Computed values

r2SCAN predicts that C11H15Cl6NO3 [P21] has an Eg (r2SCAN, no SOC) of 4.05 eV.
r2SCAN predicts that Ba6Sn2P [P2_1/c, #14] has an elastic modulus c11 of 23.6 GPa, an elastic modulus c12 of 13.2 GPa, an elastic modulus c13 of 11.7 GPa, an elastic modulus c22 of 23.9 GPa, an elastic modulus c23 of 12.1 GPa and an elastic modulus c33 of 26.6 GPa.
HSE06+D3 gives Hf2SnSe6 [P-3m1] (+1.5% biaxial strain in the (0001) plane, other dimensions held) a mean nearest-neighbour distance of 2.686 angstrom, a shortest Hf–neighbor distance in the first coordination shell of 2.678 angstrom and a longest Hf bond length in the first coordination shell of 2.679 angstrom.
r2SCAN with HSE06 band edges predicts that P_N in Y2(CN2)3 [R-3c, #167] (remark: further charges may be stable) has an E(0/2-) - E_VBM of 4.57 eV, an E_CBM - E(0/2-) of 0.65 eV, an E(2-/4-) - E_VBM of 5.03 eV and an E_CBM - E(2-/4-) of 0.19 eV.
r2SCAN+U predicts that KNiAsO4 [R-3, #148] has an antiferromagnetic-to-paramagnetic transition temperature of 13 K, a TMF of 29 K, a ΘCW of -8.4 K, a total magnon bandwidth W_mag of 9.6 meV and a maximum magnon velocity of 3.8 km/s. Experimentally, KNiAsO4 (R-3) has a Néel temperature of 19.5 K.
LDA gives Hf2Zr2S7Te [Cm, #8] a density of states within about 0.4 eV of the Fermi energy of 0.171 states/eV per atom.
r2SCAN+U gives K2MnCl2F2 [I4/mmm] a 2p-projected electron count per F site in the occupied bands of 5.8 and a DOS-weighted average of E − E_VBM over occupied F 2p states of -3.77 eV.
r2SCAN predicts that Ni2ZrSb [P6_3/mmc, #194] has a ⟨V_Bader⟩(Ni) of 14.1 Å3, a ⟨V_Bader⟩(Zr) of 13.8 Å3 and a ⟨V_Bader⟩(Sb) of 21.3 Å3.
HSE03+SOC gives HfZnAl2 [Cmmm, #65] a cell volume per atom of 16.6 Å^3/atom.
r2SCAN predicts that VNiIr2 [P4/mmm, #123] has a main component Vzz of the EFG tensor at V of -1.81 ×10²¹ V/m², a V-site field-gradient asymmetry parameter of 0.00, a magnitude of e²qQ/h at the V site of 2.28 MHz, a highest pure quadrupole resonance frequency of vanadium of 0.488 MHz, a main component Vzz of the EFG tensor at Ni of -0.60 ×10²¹ V/m² and a Ni-site field-gradient asymmetry parameter of 0.00.
r2SCAN+U predicts that BaFe(BO3)2 [P-1] has an elastic modulus c24 of 8.6 GPa, an elastic modulus c25 of -11.8 GPa, an elastic modulus c26 of 9.0 GPa, an elastic modulus c34 of 0.8 GPa, an elastic modulus c35 of -5.5 GPa and an elastic modulus c36 of -0.9 GPa.
PBEsol gives Sr3VO4 [P2/c, #13] an arithmetic mean of the Voigt and Reuss shear moduli of 65.20 GPa, a Hill Young's modulus EH of 162.6 GPa, a largest single-site spin moment (m_max) of 2.177 μB, a Poisson's ratio (Voigt–Reuss–Hill average) of 0.247 and a longitudinal sound speed in the polycrystalline material of 5.994 km/s.